| formula | space group | system | functional | remark | result |
|---|---|---|---|---|---|
| tetragonal Li3BaHoO4 | P-42m, No. 111 | - | r2SCAN | - | atomic volume 15 Å³ per atom |
| I-42d AgInS2(101) on I-42d MgGeP2(101) | - | - | r2SCAN+rVV10 with dielectric-dependent hybrid r2SCAN band edges | this method missed its lab check | valence band lineup (film measured from the substrate) -0.10 eV; conduction band lineup (film measured from the substrate) -0.61 eV |
| W6Fe6C | Fd-3m | - | r2SCAN | - | EFG tensor eigenvalue Vzz for W 9.87 ×10²¹ V/m²; asymmetry parameter of the electric field gradient at W 0.29; EFG tensor eigenvalue Vzz for C 0.00 ×10²¹ V/m² |
| rhombohedral Ta2FeCo3 | R-3m, No. 166 | - | r2SCAN | - | ρ 12.6 g/cm^3 |
| triclinic C20H19N | P-1, No. 2 | - | r2SCAN+rVV10 | - | C 2p orbital occupancy per atom 2.9; DOS-weighted average of E − E_VBM over occupied C 2p states -4.56 eV; H 1s orbital occupancy per atom 0.7; DOS-weighted average of E − E_VBM over occupied H 1s states -5.32 eV; N 2p orbital occupancy per atom 3.6; DOS-weighted average of E − E_VBM over occupied N 2p states -3.21 eV |
| ferroelectric orthorhombic HfO2(100) on a Si2N2O(110) substrate | - | - | r2SCAN+rVV10 with HSE06 band edges | - | valence band lineup (film measured from the substrate) -1.52 eV; conduction band lineup (film measured from the substrate) -2.13 eV |
| Ga3PSe3 | Pmn21 | at 300 K | r2SCAN | - | cutoff frequency for 50% of the phonon heat transport in 100 nm grains 62 cm⁻¹; cutoff frequency for 90% of the phonon heat transport in 100 nm grains 126 cm⁻¹ |
| orthorhombic Nb2P5 | Pnma, No. 62 | - | r2SCAN | - | volume-normalised absorption cross-section of a small spherical particle in water over 400–700 nm 7.8 μm²/μm³; volume-normalised absorption cross-section of a small spherical particle in water over 700–1350 nm 4.1 μm²/μm³ |
| hexagonal ScCo2Ga3 | P6/mmm, No. 191 | - | r2SCAN | - | saturation magnetization 0.061 T; Fermi-level spin polarization 2 % |
| trigonal ScCu8Ga3 | P3m1, No. 156 | - | r2SCAN | - | CIE 1976 lightness 88; a* coordinate in CIELAB color space -3; color parameter b* 6; CIELAB chroma 6 |
| tetragonal Gd2MoO6 | I4_1/acd, No. 142 | - | r2SCAN | - | EFG tensor eigenvalue Vzz for Gd 9.78 ×10²¹ V/m²; asymmetry parameter of the electric field gradient at Gd 0.52; unsigned quadrupole coupling constant (QCC) of Gd 300 MHz; Gd NQR frequency ν_NQR (highest line) 157 MHz; EFG tensor eigenvalue Vzz for Mo -11.8 ×10²¹ V/m²; asymmetry parameter of the electric field gradient at Mo 0.00 |
| orthorhombic TiV2O6 | Pmn2_1, No. 31 | - | r2SCAN+U | - | max. atomic moment 0.79 μB; saturation magnetization 0.26 T; energetic preference for ferromagnetism over the lowest-lying alternative ordering 7 meV per magnetic atom |